Simulation summary

Compound	Space group	Functional	Result
Y7InN7	P4/nmm, no. 129	r²SCAN	cell volume V 472.5 Å³; number of formula units Z 2
Rb2YScSe2S2	P2/m, no. 10	SevenNet-0 (machine-learned potential)	cell volume V 225.4 Å³; number of formula units Z 1; volume per atom 28.17 Å³